First-principles data

Crystal & Space group & Case & Functional & Remark & Result \\
\hline
CsNaHfSe3 & Cmcm, orthorhombic & - & r2SCAN+rVV10 & - & heat of formation -1.53 eV atom⁻¹ \\
C6H4BClF3AsO2 & C2/c, monoclinic & - & SevenNet-0+D3(BJ) (machine-learned potential) & without LO-TO splitting & highest Γ-point phonon frequency 3516 cm-1 \\
Ca2BiO2(AsO4) & Cmc21 & Pb on Bi's site, in the growth that favours it most & r2SCAN with HSE06 band edges & - & energy of formation for net charge 0 with the electron chemical potential at the VBM 0.59 eV; energy of formation for net charge -1 with the electron chemical potential at the VBM 2.30 eV \\
Ba4AgAuO6 & Cmcm & K on Ba's site, site 8e at 0.35 0 0 & r2SCAN with HSE06 band edges & further charges may be stable & (0/-) level relative to the valence band maximum 0.21 eV; (0/-) level's depth below the conduction band minimum 2.85 eV \\
Sr2Pd4SnAs3 & P-4m2, tetragonal & - & DFT-r2SCAN & - & CIE L* 78; a* -2; b* (CIELAB color) 34; chroma (C*_ab) 34 \\
Ag2MgSnS4 & I-4, tetragonal & substitutional aluminum on the magnesium site & DFT-HSE06 & further charges may be stable & (+/0) level relative to the valence band maximum 1.89 eV; (+/0) level's depth below the conduction band minimum 0.04 eV \\
SrSiP2 & I-42d, tetragonal & - & DFT-r2SCAN & - & electron density-of-states effective mass 0.59 m₀; effective conduction band density of states (300 K) 1.1e+19 cm^-3; splitting between the lowest and second-lowest conduction bands 1.22 eV; m_h 0.47 m₀; hole DOS effective mass 0.48 m₀; effective density of states for holes at T = 300 K 8.3e+18 cm^-3 \\
Tl2CaPbBr6 & Fm-3m, cubic & - & vdW-DF-cx & doubtful: it includes the strain energy of another functional's geometry & heat of formation -1.43 eV atom⁻¹ \\